{"compound": "ZrGe2O6", "space_group": "P-31m", "method": "DFT (LDA)", "total magnetization [μB per formula unit]": 0.00}
{"compound": "MgZn5N4", "space_group": "C2", "method": "DFT-r2SCAN", "total magnetization [μB per formula unit]": 0.00}
{"compound": "La2MnO4", "space_group": "I4/mmm", "method": "DFT-r2SCAN", "remark": "not the ground state", "total magnetization [μB per formula unit]": 4.52}
{"compound": "K2Ga4O7", "space_group": "C2221", "method": "PBE0", "total magnetization [μB per formula unit]": 0.00}
{"compound": "CrScAs2", "space_group": "R-3m", "method": "DFT-PBEsol", "total magnetization [μB per formula unit]": 2.71}
{"compound": "K2GaNbS4", "space_group": "I-42m", "method": "r²SCAN+rVV10", "total magnetization [μB per formula unit]": 0.00}
{"compound": "Rh3Mn2C4", "space_group": "P63/mmc", "method": "DFT-PBE", "total magnetization [μB per formula unit]": 0.00}
{"compound": "Na2CdO2", "space_group": "P212121", "method": "DFT-r2SCAN", "total magnetization [μB per formula unit]": 0.00}
{"compound": "Rh3Mg3Sb", "space_group": "R-3m", "method": "DFT-r2SCAN", "total magnetization [μB per formula unit]": 0.00}
{"compound": "Ga2Pd2Sm", "space_group": "I4/mmm", "method": "DFT-r2SCAN", "remark": "4f moments left out", "total magnetization [μB per formula unit]": 0.00}
{"compound": "Ti2Cu3", "space_group": "I4/mmm", "method": "DFT-PBEsol", "remark": "other calculations of this phase find no net moment", "total magnetization [μB per formula unit]": 0.83}
{"compound": "CsIF2", "space_group": "C2/m", "method": "r²SCAN+rVV10", "total magnetization [μB per formula unit]": 0.00}
{"compound": "Rb3Cr3Se2S4", "space_group": "P1", "method": "DFT-PBEsol", "remark": "another spin order may be lower", "total magnetization [μB per formula unit]": 9.0}
{"compound": "Ag2USi2", "space_group": "P4/nmm", "method": "DFT-HSE06", "remark": "another spin order may be lower", "total magnetization [μB per formula unit]": 2.84}
{"compound": "Sr2Pr2NiCrO8", "space_group": "Amm2", "method": "r²SCAN+U", "remark": "4f moments left out", "total magnetization [μB per formula unit]": 4.00}
{"compound": "NiCl2", "space_group": "P63mc", "method": "HISS", "remark": "other calculations of this phase find no net moment", "total magnetization [μB per formula unit]": 2.00}
{"compound": "GaNiPd2", "space_group": "P4/mmm", "method": "OFR2", "remark": "another spin order may be lower", "total magnetization [μB per formula unit]": 0.68}
{"compound": "WTl2O4", "space_group": "Fd-3m", "method": "DFT-r2SCAN", "total magnetization [μB per formula unit]": 0.00}
{"compound": "Co4ZrSc5", "space_group": "P4/mmm", "method": "DFT-r2SCAN", "total magnetization [μB per formula unit]": 3.1}
{"compound": "CrCa2SbO6", "space_group": "P-31c", "method": "r²SCAN+U", "total magnetization [μB per formula unit]": 0.00}
{"compound": "TiZrO2", "space_group": "P-6", "method": "DFT-r2SCAN", "total magnetization [μB per formula unit]": 0.00}
{"compound": "AmLa2", "space_group": "R-3m", "method": "DFT-r2SCAN", "total magnetization [μB per formula unit]": 7.52}
{"compound": "Ni4Pt4Cu6Sb5", "space_group": "I-4", "method": "DFT-r2SCAN", "total magnetization [μB per formula unit]": 0.00}
{"compound": "Be2P2S6", "space_group": "C2/m", "method": "r²SCAN+rVV10", "total magnetization [μB per formula unit]": 0.00}